Calculated properties

cubic TiMoBe4 in F-43m, no. 216; r2SCAN; crystal density 4.68 g cm⁻³; energy relative to competing phases 40 meV/atom; N(EF) 0.48 per eV per atom
Zn3SbI3 in R3m; r2SCAN+D4; crystal density 5.05 g cm⁻³; energy relative to competing phases 101 meV/atom
monoclinic NiRhO4 in P2/m, no. 10; r2SCAN; crystal density 6.55 g cm⁻³; energy relative to competing phases 49 meV/atom; cohesive energy Ec 4.45 eV/atom; N(EF) 0.08 per eV per atom
6H-SiC in P63mc; r2SCAN; crystal density 3.22 g cm⁻³; energy relative to competing phases -300 meV/atom; cohesive energy Ec 6.44 eV/atom [experiment: density = 3210 kg/m³ (6H, 300 K), cohesive energy = 6.34 eV per atom (6H)]
LiAgIn2Se4 in I-4; r2SCAN+rVV10; crystal density 5.13 g cm⁻³; energy relative to competing phases 0 meV/atom; cohesive energy Ec 3.37 eV/atom
Li2SiN2 in I-42d; r2SCAN; crystal density 2.53 g cm⁻³; cohesive energy Ec 4.60 eV/atom
rhombohedral RuIr2B2 in R3m, no. 160; r2SCAN; crystal density 15.08 g cm⁻³; cohesive energy Ec 6.81 eV/atom; N(EF) 0.56 per eV per atom
monoclinic V2WCl7 in Cm, no. 8; r2SCAN+U; crystal density 3.69 g cm⁻³
monoclinic Si2H6ClF in Cm, no. 8; r2SCAN+D4; crystal density 1.31 g cm⁻³; energy relative to competing phases 23 meV/atom
hexagonal Sr8NiSn in P-6m2, no. 187; r2SCAN; crystal density 3.00 g cm⁻³; cohesive energy Ec 2.33 eV/atom; N(EF) 0.86 per eV per atom
monoclinic AgCaF5 in P21, no. 4, treated as non-magnetic; r2SCAN; crystal density 3.91 g cm⁻³; cohesive energy Ec 3.82 eV/atom
cubic ScRu2Al in Fm-3m, no. 225; PBE; crystal density 7.57 g cm⁻³; energy relative to competing phases 31 meV/atom; cohesive energy Ec 5.81 eV/atom; N(EF) 1.11 per eV per atom
HfIrB in Pnma; r2SCAN; crystal density 15.73 g cm⁻³; energy relative to competing phases 162 meV/atom; cohesive energy Ec 7.41 eV/atom; N(EF) 0.35 per eV per atom
cubic YMgNi4 in F-43m, no. 216; PBE; crystal density 6.71 g cm⁻³; energy relative to competing phases -54 meV/atom; cohesive energy Ec 4.51 eV/atom; N(EF) 0.80 per eV per atom
TiOF2 in R-3; r2SCAN; crystal density 2.41 g cm⁻³; cohesive energy Ec 5.83 eV/atom [experiment: TiOF2 (cubic, Pm-3m): density = 3.09 g/cm³ (X-ray diffraction)]
Hg3O(SO4) in R3m, no spin; r2SCAN; crystal density 8.19 g cm⁻³; cohesive energy Ec 2.92 eV/atom
half-Heusler HfPtGe; PBE; crystal density 12.55 g cm⁻³; cohesive energy Ec 6.18 eV/atom
monoclinic Cu2Ni6O7(OH)2 in C2/m, no. 12; r2SCAN+rVV10; crystal density 6.24 g cm⁻³; cohesive energy Ec 4.65 eV/atom
tetragonal LaPdSi in P4/nmm, no. 129; r2SCAN; crystal density 6.89 g cm⁻³; energy relative to competing phases 161 meV/atom; cohesive energy Ec 5.07 eV/atom; N(EF) 0.93 per eV per atom
tetragonal CuSi3P4 in I-42m, no. 121; r2SCAN; crystal density 3.15 g cm⁻³; energy relative to competing phases 78 meV/atom; cohesive energy Ec 4.11 eV/atom; N(EF) 0.34 per eV per atom
hexagonal PtNbSe2 in P63/mmc, no. 194; r2SCAN; crystal density 9.29 g cm⁻³; energy relative to competing phases 313 meV/atom; cohesive energy Ec 4.83 eV/atom; N(EF) 0.39 per eV per atom
orthorhombic Y4P3 in Cmmm, no. 65; r2SCAN+rVV10; crystal density 4.24 g cm⁻³; energy relative to competing phases 27 meV/atom; cohesive energy Ec 5.59 eV/atom; N(EF) 0.44 per eV per atom
orthorhombic Re4CoOsIr2 in Amm2, no. 38; r2SCAN; crystal density 20.60 g cm⁻³; cohesive energy Ec 7.33 eV/atom; N(EF) 0.51 per eV per atom
triclinic TlLaF6 in P1, no. 1; r2SCAN; crystal density 7.39 g cm⁻³; cohesive energy Ec 4.64 eV/atom
hexagonal LaHTe in P63/mmc, no. 194; PBE; crystal density 6.46 g cm⁻³; energy relative to competing phases -113 meV/atom; cohesive energy Ec 4.23 eV/atom
hexagonal Li5AsTe in P63/mmc, no. 194; r2SCAN+rVV10; crystal density 3.01 g cm⁻³; energy relative to competing phases 23 meV/atom; cohesive energy Ec 2.90 eV/atom
orthorhombic YScGe in Cmcm, no. 63; r2SCAN; crystal density 4.86 g cm⁻³; energy relative to competing phases 38 meV/atom; cohesive energy Ec 4.83 eV/atom; N(EF) 0.38 per eV per atom
hexagonal Th2AgAuIn2 in P63mc, no. 186; r2SCAN; crystal density 10.39 g cm⁻³; cohesive energy Ec 4.34 eV/atom; N(EF) 0.09 per eV per atom
tetragonal NaSrTc2O6 in I-42m, no. 121; r2SCAN; crystal density 5.68 g cm⁻³; energy relative to competing phases 3 meV/atom; cohesive energy Ec 5.34 eV/atom; N(EF) 0.44 per eV per atom
tetragonal PbGeF4 in P4/nmm, no. 129; r2SCAN+rVV10; crystal density 6.85 g cm⁻³; cohesive energy Ec 4.19 eV/atom
tetragonal Cs2MoBr6 in I4/mmm, no. 139; r2SCAN+rVV10; crystal density 4.63 g cm⁻³; energy relative to competing phases -52 meV/atom; cohesive energy Ec 3.22 eV/atom
tetragonal YCu2As2 in P4/nmm, no. 129; r2SCAN; crystal density 6.97 g cm⁻³; energy relative to competing phases 171 meV/atom; cohesive energy Ec 4.11 eV/atom; N(EF) 0.18 per eV per atom